DFT results

crystal; symmetry; system; functional; remark; result
Th5GeSb4; I4/m; -; r2SCAN+rVV10; -; "unsigned quadrupole coupling constant (QCC) of Sb 35.3 MHz; highest NQR transition frequency for Sb 10.6 MHz"
Ca₂PbCuF₈; P-1, No. 2; -; r2SCAN+U; -; average volume per atom 14.1 Å³ per atom
Sn₂PtS₆; R-3, No. 148; 2D sheet, 2 layers; HSE06+D3; -; cleavage energy 0.25 J m-2
Cu4(SO4)Te; P4/n; -; r2SCAN+rVV10; -; total magnetic moment per atom 0.00 Bohr magnetons per atom
MgPt₃O₆; Cmmm, No. 65; -; HSE06+SOC; -; "undoped Seebeck coefficient α at 600 K (scattering rate ∝ DOS) 836 μV K⁻¹; undoped Seebeck coefficient α at 900 K (scattering rate ∝ DOS) 680 μV K⁻¹"
YNiBC; P4/nmm; -; DFT (r2SCAN); metallic, and in good metals electrons carry most of the heat; "carrier thermal conductivity at 300 K according to the Wiedemann–Franz law 43 W/(m·K); ratio of bulk modulus to shear modulus 1.80; speed of sound (longitudinal) 7.08 km/s; shear wave velocity 4.00 km/s; average speed of sound 4.45 km/s; Debye temperature (ΘD) 578 K; minimum phonon thermal conductivity 1.6 W/(m·K)"
Cs2RbPbBr5; Immm; -; hybrid DFT (HSE06); -; "computed minimum direct energy gap 3.46 eV; computed band gap including spin-orbit coupling 2.75 eV; computed direct band gap with SOC 2.85 eV"
amorphous Sn78Ga13Zn9 oxide; -; -; r2SCAN with HSE06's shift; a learned potential made the glass; refractive index at 633 nm 2.070
P63/mmc Li3As(0001) on I-42d CaGeN2(110); -; -; r2SCAN+rVV10 with HSE06 band edges; -; "valence-band edge of Li₃As above that of CaGeN₂ 1.60 eV; conduction-band edge of Li₃As above that of CaGeN₂ -1.33 eV"
film of Cu(111) on Ba₂PbO₄(001); -; -; r2SCAN+rVV10; this method failed a lab check: work of separation; separation work 1.09 J m-2
ZrGe; Pnma, No. 62; Ge interstitial migration, path: the easiest that leads in all three directions; r2SCAN on a learned potential's paths; -; activation energy for migration in all three dimensions 1.42 eV
Zr₂Co₂Pb(010) slab; Cmmm, No. 65; -; the study of adsorption in BEEF-vdW (on RPBE's structures); -; Bayesian error estimate σ for the adsorption energy of hydrogen (BEEF-vdW) 0.05 eV
Sr₂Pt₂Cd; Immm, No. 71; -; DFT (r2SCAN); -; "bare Drude plasma energy 4.66 eV; lowest bare plasma energy over all polarisations 3.69 eV; position of the lowest plasmon resonance 8.63 eV; Q_LSP (−ε′/ε″) at 633 nm 0.06; solar absorptance αs (opaque) 47 %; visible transmittance T_vis at a film thickness of 10 nm 38 %"
Li3Pm2ErS6; C2/m; -; DFT (r2SCAN); -; "closest Li–S contact distance 2.67 Å; closest Er–S contact distance 2.72 Å; closest Pm–S contact distance 2.80 Å"
Zr4Al11Ge; Pmmm; -; DFT (r2SCAN); -; electrical resistivity at 300 K 18.0 uOhm cm
Ti3TaRu2; P4/mmm; (110) surface, 8.6 Å film; DFT (PBEsol); -; N(E) within ~0.2 eV of EF 0.775 states/eV per atom